* rhombohedral magnesium rhodium copper oxide (Mg$_2$RhCuO$_6$) [R3]: r²SCAN unit cell volume (hexagonal axes, Z = 3) 297.6 Å³
* orthorhombic copper scandium tin telluride (CuScSnTe$_3$) [Pnma]: r²SCAN+rVV10 cell volume V 634.1 Å³, number of formula units Z 4
* Mg2TeBr2 [R-3m]: HSE06+D3 unit cell volume (hexagonal axes) 381.6 Å³, number of atoms in the cell 15, volume per atom 25.44 Å³
* cubic K$_2$Zn(CN)$_4$ [Fd$\bar{3}$m]: vdW-DF-cx unit cell volume 1977 Å³, number of formula units Z 8
* orthorhombic copper gallium zirconium selenide (CuGaZrSe$_3$) [Cmcm]: r²SCAN cell volume (Z = 4) 530.4 Å³
* rhombohedral copper tantalum oxide (CuTaO$_3$) [R$\bar{3}$c]: r²SCAN+U+rVV10 cell volume (hexagonal axes) 329.4 Å³, number of formula units Z 6
* AlGaN2 [P3m1]: r²SCAN+rVV10 unit cell volume (4 atoms) 43.37 Å³
* cubic Sr$_2$NH [Fd$\bar{3}$m]: HSE unit cell volume (Z = 16) 1261 Å³, volume per atom 19.70 Å³
* orthorhombic Ti-Cu-Zn compound TiCu$_5$Zn$_6$ [Immm]: r²SCAN unit-cell volume 311.8 Å³, number of atoms in the cell 24
* orthorhombic ThCo$_5$P$_3$H [Cmcm]: r²SCAN unit-cell volume 474.0 Å³, number of atoms in the cell 40
* rhombohedral KIBr$_2$ [R$\bar{3}$m]: PBEsol+D3 cell volume V (hexagonal axes) 533.5 Å³, number of atoms in the cell 12, volume per atom 44.46 Å³
* La2Sc2Si2O [I4/mmm]: r²SCAN unit cell volume 302.8 Å³, number of formula units Z 2
* rhombohedral lithium iridium tin oxide (LiIrSn$_2$O$_6$) [R3]: r²SCAN volume of the unit cell (hexagonal axes, 30 atoms) 338.7 Å³
* orthorhombic Sr-Rh-Cu compound SrRhCu [Imma]: r²SCAN volume of the unit cell (Z = 4) 221.9 Å³
* NbSiC2 [P3m1]: PET-OMat-S (machine-learned potential) unit cell volume 149.5 Å³, number of formula units Z 3
* GeO2 [C2/c]: r²SCAN conventional cell volume (Z = 12) 482.8 Å³, volume per atom 13.41 Å³